Calculated properties

With HSE06, we obtain for Zr₃SeS₂ [R32] a transverse speed of sound in a polycrystal of 3.834 km/s and an elastic Debye temperature of 480.1 K. Calculations on MnCl₃ [C2/c] with r2SCAN+U+rVV10 yield an electron mass (along b) of 4.2 m_e and an electron mass (at 2° from [101]) of 12 m_e. With r2SCAN+rVV10, we obtain for ordered CuAlTe₁.₅Se₀.₅ [C2] an elastic constant (C46) of 0.1 GPa. Calculations on Sc2TiN3 [Immm] with r²SCAN yield a formation energy of -2.09 eV/atom. With r²SCAN, we obtain for Ti2CrRu [P4/mmm] an interband ε2 (3 eV) of 27 and an interband ε2 (5 eV) of 13. Calculations on a substitutional magnesium impurity at the aluminum site in β-Ca₃Al₂N₄ with r2SCAN with HSE06 band edges (remark: further charges may be stable) yield a transition level above valence band (0/-1) of 0.75 eV and a transition level below conduction band (0/-1) of 3.00 eV. Calculations on Sr₂Cr₃As₂O₂ [I4̄m2] with HSEsol yield a calculated band gap of 0.00 eV. With r²SCAN, we obtain for VFeBi [F4̄3m] a density of 9.12 g/cm³, an energy above competing phases of 314 meV/atom, a cohesive energy of 3.63 eV/atom and a states at Fermi level of 0.60 per eV per atom. Calculations on Ba₂SrCa₇ [Cmmm] with r²SCAN yield an electrons outside the atoms per formula unit of 0.53. Calculations on BaLaInO₄ [Pca2₁] with r2SCAN shifted to the HSE06 gap yield a refractive index at long wavelengths of 2.00, an electronic permittivity of 4.00, a refractive index at 589 nm of 2.05, a birefringence at long wavelengths of 0.020, a birefringence at 589 nm of 0.021 and a Abbe number of 32. Calculations on ordered Mg₂.₅Zn₀.₅In [I4/mmm] with r²SCAN yield a width of hyperbolic range of 0.00 eV and a mean interband ε2 from 800 to 2500 nm of 51. With r²SCAN, we obtain for WNbFe [Imma] a net magnetic moment of 0.61 μB/atom. With r2SCAN+rVV10, we obtain for Ra₃Hf₂Se₇ [I4/mmm] a nearest neighbours (Hf–Se) of 2.60 Å and a nearest neighbours (Ra–Se) of 3.31 Å. With Meep, on r2SCAN with the gap of HSE06, we obtain for HfPtSn [F4̄3m] a wire-grid extinction ratio at 365 nm of 50.5 dB and a wire-grid transmittance at 365 nm of 56 %. Calculations on CuAlO2 [R3m] with PBEsol yield a reflectance at 589 nm of 10.73 %, a refractive index at 589 nm of 1.477, an extinction coefficient at 589 nm of 0.695, a refractive index at 193 nm of 1.850 and an extinction coefficient at 193 nm of 0.356. With PBEsol, we obtain for Ti₂NbMo₅ [P4/mmm] a calculated band gap of 0.00 eV.